[r2SCAN] Cd3IrO6 (R-3c): formation energy = -1.0 eV/atom
[r2SCAN+rVV10] indium sesquiselenide (In2Se3) (R-3c): In 5s PDOS at EF (states/eV/In atom) = 0.00, In 5p PDOS at EF (states/eV/In atom) = 0.00, Se 4p PDOS at EF (states/eV/Se atom) = 0.010
[r2SCAN] BaRu2O6 (P-31m), (10-11) surface, ending in 2 O over Ru: local magnetic moment of the topmost Ru atoms = 0.33 μB
[r2SCAN] xenotime-type scandium(III) phosphate, evaluated at temperature T = 600 K: ω at 50% κph accumulation = 127 1/cm, ω at 90% κph accumulation = 347 1/cm
[r2SCAN+rVV10] BaSr2MnSe4 (Cmcm): hole mass parallel to the c-axis = 0.64 m0, hole effective mass along the a axis = 4.3 m0, hole mass along the b-axis = 17 m0
[r2SCAN] SnSi3CGe3 (P3m1): frequency of the lowest Γ-point optical mode (negative values denote imaginary frequencies) = 62.45 1/cm
[r2SCAN] TiMnFe4 (P-3m1): rigidity modulus = 56 GPa, modulus of elasticity in tension = 145 GPa
[r2SCAN+U] RhTiF6 (P-1): electron density-of-states effective mass = 4.5 m0, effective density of states in the conduction band at 300 K = 2.4e+20 per cm³, E(next same-spin CB) − E(lowest CB) = 0.58 eV, mh = 9.4 m0, density-of-states mass md* for holes = 7.8 m0, valence-band effective DOS at 300 K = 5.4e+20 per cm³
[r2SCAN] YPd2Sn, (110)-cut slab, thickness t ≈ 7 Å: E_vac − EF = 3.6 eV
[r2SCAN] Rh3PdSi2 (Pmc2_1): density of states at the Fermi level = 0.57 per eV per atom
[HSEsol] Hf4PtS6Se4 (P3m1): calculated minimum direct band gap = 1.762 eV
[r2SCAN] K4Ge9O20 (I41/a): K 3p orbital occupancy per atom = 6.0, occupied K 3p band centre relative to the VBM = -10.65 eV, Ge 4s orbital occupancy per atom = 0.6, occupied Ge 4s band centre relative to the VBM = -7.13 eV, Ge 4p orbital occupancy per atom = 1.0, occupied Ge 4p band centre relative to the VBM = -3.90 eV
[r2SCAN] AuSn2P (R3m): Au 5d PDOS at EF (states/eV/Au atom) = 0.073, Sn 5s PDOS at EF (states/eV/Sn atom) = 0.088, Sn 5p PDOS at EF (states/eV/Sn atom) = 0.32, P 3p PDOS at EF (states/eV/P atom) = 0.19
[PBEsol] Mn5Pt4Au (P4/mmm), ferromagnetic (110) sheets with alternating magnetization: net magnetization = 0.0 μB/atom
[r2SCAN] HfZn2In (P4/mmm): ε′(633 nm) = 11, ε2 at 633 nm = 22
[r2SCAN+rVV10] film of In(101) on CaO(001) (remark: this method failed a lab check: a work of adhesion's change between two substrates): work of separation = 0.640 J/m², adhesion work (no more than twice the surface energy of the metal) = 0.637 J/m², Young's contact angle = 76.5 degrees
[HSE06] dilead trioxide (Pb2O3) (P2_1/c): formation energy = -0.9 eV/atom [experiment: formation enthalpy -491.7 kJ/mol, or -1.019 eV/atom (298 K)]
[r2SCAN] Pd3CuZn (Cmcm): main component Vzz of the EFG tensor at Cu = -0.75 ×10²¹ V/m², EFG asymmetry parameter η at the Cu site = 0.14, Cu NQCC (absolute value) = 4.01 MHz, highest NQR transition frequency for Cu = 2.01 MHz, main component Vzz of the EFG tensor at Zn = -0.29 ×10²¹ V/m², EFG asymmetry parameter η at the Zn site = 0.60
[MACE-MPA-0 (machine-learned potential)] W3Pt (Pm-3n), in the unit cell of Nb3Pt: K0 = 142 GPa
[GW (G0W0 from r2SCAN)] CaK2I4 (C2/m): calculated Eg = 6.2 eV
[r2SCAN] Au2ZnAl2 (Pmmn): net magnetization = 0.0 μB/atom
[MVS] Y8C4Bi (C2/m), (110) surface, 10.4 Å film: E_vac − EF = 2.8 eV
[r2SCAN] LaPu2O6 (P-3m1): D_calc = 9.83 g/cm³, decomposition energy ΔEd (compound minus competing phases) = 19 meV per atom, cohesive energy Ec = 6.54 eV/atom, DOS at the Fermi level = 0.33 per eV per atom
[r2SCAN+rVV10] glassy Hf0.69Sr0.31Ox (remark: a learned potential made the glass; this method failed its lab check; its conductivities tend to be low): Allen–Feldman thermal conductivity κAF at T = 600 K = 0.793 W/m·K
[r2SCAN+rVV10] Cmc21 WP2(010) on Im-3m Nb(110): work of separation = 4.01 J/m², shortest interatomic distance across the interface = 2.39 Å, work function difference (WP2 minus Nb) = 0.397 eV
[r2SCAN+rVV10] tetragonal MgAs4(100) on a cubic AlAs(110) substrate: work of separation = 0.82 J/m², shortest interatomic distance across the interface = 2.42 Å, interface dipole Δ = -0.11 eV
[r2SCAN] InAl(BO3)2 (R-3), evaluated at temperature T = 600 K: ω at 50% κph accumulation = 100 1/cm, ω at 90% κph accumulation = 340 1/cm
[PBEsol] NbRh2Al (P4/mmm) (remark: without LO-TO splitting): highest phonon wavenumber at q = 0 (without LO–TO splitting) = 341 1/cm
[vdW-DF] Ta4MoRuC2N4 (Cm): formation energy = -0.6 eV/atom
[MACE-MPA-0+D3(BJ) (machine-learned potential)] GaCuS2 (R-3m): elastic constant C44 = 6.53 GPa, Poisson's ratio νH in the Hill approximation = 0.381
[RPA+ on HSE06's orbitals] sodium fluoride (NaF), one cation vacancy plus one anion vacancy, rock-salt: formation energy at infinite separation (fully ionized defects) = 3.05 eV
[r2SCAN with HSE06's shift] glassy Zr-Hf-O (cation ratio Zr:Hf = 79:21) (remark: a learned potential made the glass): calculated Tauc optical gap = 5.062 eV, index of refraction at 633 nm = 2.178